DFT results

LuCuSi (space group P63mc) (+2% biaxial strain in the (0001) plane) was studied in DFT-r2SCAN, where its out-of-plane strain normal to (0001) equals -2.585 %.